DFT results

r²SCAN gives tetragonal Rh$_{9}$Ir$_{2}$Pt in P4/mmm, tetragonal an unscreened plasma frequency of 7.71 eV, a root-mean-square Fermi velocity of 5.17 ×10⁵ m/s, a bulk resistivity × electron mean free path of 4.57 ×10⁻¹⁶ Ω m², a ħω_p,min of 6.98 eV, a Drude plasma energy (maximum over directions) of 8.05 eV and a ρλ product along the best axis of 4.23 ×10⁻¹⁶ Ω m².
r²SCAN gives rhombohedral Ca$_{2}$Pd$_{3}$In in R$\bar{3}$m, rhombohedral an unscreened plasma frequency of 4.38 eV, a root-mean-square Fermi velocity of 5.83 ×10⁵ m/s, a bulk resistivity × electron mean free path of 15.8 ×10⁻¹⁶ Ω m², a ħω_p,min of 3.88 eV, a Drude plasma energy (maximum over directions) of 5.25 eV and a ρλ product along the best axis of 11.6 ×10⁻¹⁶ Ω m².
r²SCAN predicts that tetragonal Ti$_{4}$CoCu in P4/mmm, tetragonal has an unscreened plasma frequency of 3.56 eV, a root-mean-square Fermi velocity of 3.61 ×10⁵ m/s, a bulk resistivity × electron mean free path of 15.1 ×10⁻¹⁶ Ω m², a ħω_p,min of 2.51 eV, a Drude plasma energy (maximum over directions) of 3.98 eV and a ρλ product along the best axis of 11.7 ×10⁻¹⁶ Ω m².
r2SCAN+rVV10 predicts that Tl2AgPdCl6 in I4/m has an unscreened plasma frequency of 2.03 eV, a root-mean-square Fermi velocity of 4.99 ×10⁵ m/s, a bulk resistivity × electron mean free path of 63.5 ×10⁻¹⁶ Ω m² and a transport spin polarization P$_{t}$ of 34 %.
r²SCAN predicts that monoclinic Ti$_{2}$FeGe$_{2}$ in C2/m, monoclinic has an unscreened plasma frequency of 1.99 eV, a root-mean-square Fermi velocity of 2.17 ×10⁵ m/s, a bulk resistivity × electron mean free path of 29.4 ×10⁻¹⁶ Ω m², a ħω_p,min of 1.78 eV, a Drude plasma energy (maximum over directions) of 2.10 eV and a ρλ product along the best axis of 26.6 ×10⁻¹⁶ Ω m².
r²SCAN gives Gd2AuAl6Si4 in R-3m an unscreened plasma frequency of 3.95 eV, a root-mean-square Fermi velocity of 7.01 ×10⁵ m/s, a bulk resistivity × electron mean free path of 23.1 ×10⁻¹⁶ Ω m², a ħω_p,min of 1.48 eV, a Drude plasma energy (maximum over directions) of 4.72 eV and a ρλ product along the best axis of 16.3 ×10⁻¹⁶ Ω m².
r²SCAN predicts that monoclinic Tl$_{3}$Cr$_{2}$HfSe$_{6}$ in C2/m, monoclinic has an unscreened plasma frequency of 1.73 eV, a root-mean-square Fermi velocity of 3.76 ×10⁵ m/s, a bulk resistivity × electron mean free path of 67.2 ×10⁻¹⁶ Ω m², a ħω_p,min of 1.29 eV, a Drude plasma energy (maximum over directions) of 1.92 eV and a ρλ product along the best axis of 56.8 ×10⁻¹⁶ Ω m².
r²SCAN gives orthorhombic Sc$_{4}$AuGeO in Cmcm, orthorhombic an unscreened plasma frequency of 1.84 eV, a root-mean-square Fermi velocity of 2.09 ×10⁵ m/s, a bulk resistivity × electron mean free path of 36.0 ×10⁻¹⁶ Ω m², a ħω_p,min of 1.22 eV, a Drude plasma energy (maximum over directions) of 2.24 eV and a ρλ product along the best axis of 27.1 ×10⁻¹⁶ Ω m².
r²SCAN predicts that orthorhombic Ce$_{3}$RhPt$_{2}$InPb$_{2}$ in Amm2, orthorhombic has an unscreened plasma frequency of 2.15 eV, a root-mean-square Fermi velocity of 1.96 ×10⁵ m/s, a bulk resistivity × electron mean free path of 26.9 ×10⁻¹⁶ Ω m², a ħω_p,min of 1.57 eV, a Drude plasma energy (maximum over directions) of 2.92 eV and a ρλ product along the best axis of 14.1 ×10⁻¹⁶ Ω m².
r²SCAN predicts that CrAu8Zn2 in C2/m has an unscreened plasma frequency of 6.17 eV, a root-mean-square Fermi velocity of 9.07 ×10⁵ m/s, a bulk resistivity × electron mean free path of 12.3 ×10⁻¹⁶ Ω m², a ħω_p,min of 5.92 eV, a Drude plasma energy (maximum over directions) of 6.54 eV and a ρλ product along the best axis of 11.3 ×10⁻¹⁶ Ω m².
r²SCAN gives Sc3Zr2Cu3 in Immm an unscreened plasma frequency of 3.47 eV, a root-mean-square Fermi velocity of 3.22 ×10⁵ m/s, a bulk resistivity × electron mean free path of 14.3 ×10⁻¹⁶ Ω m², a ħω_p,min of 2.68 eV, a Drude plasma energy (maximum over directions) of 4.08 eV and a ρλ product along the best axis of 11.4 ×10⁻¹⁶ Ω m².
r²SCAN predicts that tetragonal La$_{4}$ScZn$_{5}$ in P4/mmm, tetragonal has an unscreened plasma frequency of 3.19 eV, a root-mean-square Fermi velocity of 3.09 ×10⁵ m/s, a bulk resistivity × electron mean free path of 18.1 ×10⁻¹⁶ Ω m², a ħω_p,min of 1.68 eV, a Drude plasma energy (maximum over directions) of 3.73 eV and a ρλ product along the best axis of 13.7 ×10⁻¹⁶ Ω m².
r²SCAN predicts that tetragonal TiMnRh$_{4}$Zn$_{2}$ in P4/mmm, tetragonal has an unscreened plasma frequency of 3.10 eV, a root-mean-square Fermi velocity of 3.32 ×10⁵ m/s, a bulk resistivity × electron mean free path of 18.1 ×10⁻¹⁶ Ω m², a ħω_p,min of 2.82 eV, a Drude plasma energy (maximum over directions) of 3.23 eV and a ρλ product along the best axis of 16.6 ×10⁻¹⁶ Ω m².
r²SCAN gives hexagonal Zr$_{2}$FeGa$_{3}$ in P6$_{3}$/mmc, hexagonal an unscreened plasma frequency of 2.18 eV, a root-mean-square Fermi velocity of 2.40 ×10⁵ m/s, a bulk resistivity × electron mean free path of 27.0 ×10⁻¹⁶ Ω m², a ħω_p,min of 1.80 eV, a Drude plasma energy (maximum over directions) of 2.80 eV and a ρλ product along the best axis of 15.9 ×10⁻¹⁶ Ω m².
r²SCAN predicts that monoclinic Hf$_{3}$Ti$_{2}$Bi$_{4}$ in C2/m, monoclinic has an unscreened plasma frequency of 1.85 eV, a root-mean-square Fermi velocity of 2.20 ×10⁵ m/s, a bulk resistivity × electron mean free path of 34.5 ×10⁻¹⁶ Ω m², a ħω_p,min of 1.38 eV, a Drude plasma energy (maximum over directions) of 2.11 eV and a ρλ product along the best axis of 27.5 ×10⁻¹⁶ Ω m².
r²SCAN gives orthorhombic NiPt$_{6}$Sb in Fmmm, orthorhombic an unscreened plasma frequency of 4.34 eV, a root-mean-square Fermi velocity of 3.54 ×10⁵ m/s, a bulk resistivity × electron mean free path of 11.3 ×10⁻¹⁶ Ω m², a ħω_p,min of 3.76 eV, a Drude plasma energy (maximum over directions) of 4.76 eV and a ρλ product along the best axis of 9.13 ×10⁻¹⁶ Ω m².
r²SCAN predicts that La3MgZn4 in R-3m has an unscreened plasma frequency of 3.13 eV, a root-mean-square Fermi velocity of 3.75 ×10⁵ m/s, a bulk resistivity × electron mean free path of 19.8 ×10⁻¹⁶ Ω m², a ħω_p,min of 2.95 eV, a Drude plasma energy (maximum over directions) of 3.45 eV and a ρλ product along the best axis of 16.5 ×10⁻¹⁶ Ω m².
r²SCAN gives MoIr5Ga4 in P4/mmm an unscreened plasma frequency of 5.02 eV, a root-mean-square Fermi velocity of 6.39 ×10⁵ m/s, a bulk resistivity × electron mean free path of 13.8 ×10⁻¹⁶ Ω m², a ħω_p,min of 4.84 eV, a Drude plasma energy (maximum over directions) of 5.11 eV and a ρλ product along the best axis of 13.2 ×10⁻¹⁶ Ω m².
r²SCAN predicts that HfZr3 in Pmmn has an unscreened plasma frequency of 3.79 eV, a root-mean-square Fermi velocity of 4.30 ×10⁵ m/s, a bulk resistivity × electron mean free path of 15.9 ×10⁻¹⁶ Ω m², a ħω_p,min of 3.67 eV, a Drude plasma energy (maximum over directions) of 4.01 eV and a ρλ product along the best axis of 13.0 ×10⁻¹⁶ Ω m².
r²SCAN gives tetragonal Nb$_{2}$IrPd in P4/mmm, tetragonal an unscreened plasma frequency of 6.80 eV, a root-mean-square Fermi velocity of 5.97 ×10⁵ m/s, a bulk resistivity × electron mean free path of 6.89 ×10⁻¹⁶ Ω m², a ħω_p,min of 6.70 eV, a Drude plasma energy (maximum over directions) of 7.02 eV and a ρλ product along the best axis of 6.89 ×10⁻¹⁶ Ω m².
r²SCAN gives tetragonal CaPd$_{3}$ in I4/mmm, tetragonal an unscreened plasma frequency of 3.65 eV, a root-mean-square Fermi velocity of 3.71 ×10⁵ m/s, a bulk resistivity × electron mean free path of 19.2 ×10⁻¹⁶ Ω m², a ħω_p,min of 2.49 eV, a Drude plasma energy (maximum over directions) of 4.11 eV and a ρλ product along the best axis of 15.6 ×10⁻¹⁶ Ω m².
r2SCAN+rVV10 predicts that monoclinic Ag$_{2}$ReCl$_{7}$ in C2/c, monoclinic has an unscreened plasma frequency of 0.63 eV, a root-mean-square Fermi velocity of 1.20 ×10⁵ m/s, a bulk resistivity × electron mean free path of 157 ×10⁻¹⁶ Ω m², a ħω_p,min of 0.50 eV, a Drude plasma energy (maximum over directions) of 0.71 eV and a ρλ product along the best axis of 127 ×10⁻¹⁶ Ω m².
r²SCAN predicts that VRhIr2 in Ama2 has an unscreened plasma frequency of 4.80 eV, a root-mean-square Fermi velocity of 5.50 ×10⁵ m/s, a bulk resistivity × electron mean free path of 12.2 ×10⁻¹⁶ Ω m², a ħω_p,min of 4.64 eV, a Drude plasma energy (maximum over directions) of 5.07 eV and a ρλ product along the best axis of 10.5 ×10⁻¹⁶ Ω m².
r²SCAN predicts that IrAuZn2 in P4/mmm has an unscreened plasma frequency of 4.96 eV, a root-mean-square Fermi velocity of 7.70 ×10⁵ m/s, a bulk resistivity × electron mean free path of 17.3 ×10⁻¹⁶ Ω m², a ħω_p,min of 4.42 eV, a Drude plasma energy (maximum over directions) of 5.88 eV and a ρλ product along the best axis of 12.0 ×10⁻¹⁶ Ω m².